Calculated properties

Nb2Ni3Se8 [#55] | r²SCAN | me* along a: 0.36 m_e | electron mass parallel to the b-axis: 0.78 m_e | electron mass parallel to the c-axis: 0.98 m_e
Cu2MnGaSe4 [#121], at a temperature of 300 K | r²SCAN | median MFP of heat-carrying phonons: 120 nm | median heat-carrier speed: 2.1 km/s | median τph (heat carriers): 52 ps
HfMoS3Te [#156], pressurized to 2 GPa | r2SCAN+D3(BJ) | near-Fermi-level density of states (DOS, window half-width ≈ 0.2 eV): 0.568 states/eV per atom
Sc3Pd4In2 [#164] | r²SCAN | unscreened Drude plasma frequency ħω_p: 3.15 eV | lowest principal unscreened plasma frequency: 2.47 eV | lowest plasmon energy: 11.98 eV | Q_LSP (−ε′/ε″) at 633 nm: 0.26 | total solar absorptance of an opaque surface: 43 % | daylight transmittance of a 10 nm film: 43 %
ZnCo(TeO3)Br2 [#56] | r2SCAN+U+rVV10 | layer exfoliation energy: 16.9 meV Å⁻² | layer exfoliation energy (ΔE_exf): 43 meV per atom | monolayer ionization potential: 7.04 eV | depth of the monolayer conduction band minimum below the vacuum level: 3.57 eV
Ta2Rh3Pt3 [#47] | r²SCAN | Ta 5d orbital occupancy per atom: 3.7 | occupied Ta 5d band center relative to the Fermi level: -3.92 eV | Rh 4d orbital occupancy per atom: 8.3 | occupied Rh 4d band center relative to the Fermi level: -3.11 eV | Pt 5d orbital occupancy per atom: 8.9 | occupied Pt 5d band center relative to the Fermi level: -4.27 eV
La2Rh5InB2 [P4/mbm] | r²SCAN | mean Bader charge on lanthanum atoms: 1.43 e | mean Bader charge on rhodium atoms: -0.56 e | mean Bader charge on indium atoms: 0.29 e | mean Bader charge on boron atoms: -0.17 e
Li2CuAs [#194] | r²SCAN | ε″ (interband, 3 eV): 11 | ε″ (interband, 5 eV): 8.6
KLiSn4Br10 [I422] | optB88-vdW | V/N: 31.2 Å³ per atom
Y5Ga2Bi [#140] | r²SCAN | spectral position of the reflectivity minimum: 460 nm | reflectivity at the dip: 35 %
BeCd2O3 [#44] | r²SCAN (remark: doubtful) | mean clamped-ion dielectric constant: 4.812 | directionally averaged long-wavelength refractive index: 2.194
melt-quenched amorphous Hf26.7Zr6.7O66.7 | r2SCAN with HSE06's shift (remark: a learned potential made the glass) | theoretical band gap energy by the Tauc method: 5.284 eV | refractive index n at λ = 633 nm: 2.108
HfSiSe1−xSx (x = 0.25) [#129], random substitutional alloy | r2SCAN+rVV10 | V/N: 17.6 Å³ per atom
Rb2Ba3US6 [#12] | r2SCAN+rVV10 | net spin moment: 0.00 μB per atom
Rb5NaO2Te [P4/mmm] | mBEEF | V/N: 36.6 Å³ per atom
AgPbAsS3 [#14], F_S center, on the 4e position, fractional coordinates 0.28, 0.05, 0.16 | r2SCAN with HSE06 band edges (remark: further charges may be stable) | zero-phonon line for hole capture in charge state -1: 1.17 eV | Franck–Condon shift for hole capture at charge -1: 0.49 eV | mean phonon energy ħω for hole capture at q = -1: 17 meV | lower-bound Huang-Rhys factor for capture of a hole by the defect with charge -1: 29.0 | classical activation energy for non-radiative capture of a hole by the defect with charge -1: 0.24 eV | free-to-bound emission peak (radiative hole capture, initial q = -1): 0.68 eV